compound, symmetry, theory, result
In2BAlAs4, #156, PET-OMat-S (machine-learned potential), unit cell volume (8 atoms) 192.5 Å³
Ti2Ir5Rh, I4/mmm, PBEsol, unit cell volume (Z = 2) 224.4 Å³
Sc2CaTiO6, #146, SevenNet-l3i5 (machine-learned potential), "unit cell volume (hexagonal axes, Z = 3) 364.9 Å³; volume per atom 12.16 Å³"
MnFe2, #164, r2SCAN, unit cell volume (Z = 1) 30.31 Å³
AlYPd2, #123, PBEsol, unit cell volume 68.47 Å³; number of formula units Z 1; volume per atom 17.12 Å³
RaAl2Po4, Cccm, r²SCAN+rVV10, unit cell volume (Z = 4) 1096 Å³
Sn4SeTe7, P3m1, rev-vdW-DF2, unit cell volume 370.2 Å³; number of formula units Z 1
CaPd2Ga3, #191, r2SCAN, unit cell volume 106.1 Å³; number of atoms in the cell 6
KRbH2F4, #97, r²SCAN+D3(BJ)-ATM, unit cell volume 227.5 Å³; number of formula units Z 2
Sc3NiSi2, #62, r2SCAN, unit cell volume 433.9 Å³; number of formula units Z 4; volume per atom 18.08 Å³
CoSi, #71, HSE06, unit cell volume (Z = 4) 89.16 Å³
SrPbF6, Fm-3m, SevenNet-0 (machine-learned potential), unit cell volume (Z = 4) 751.7 Å³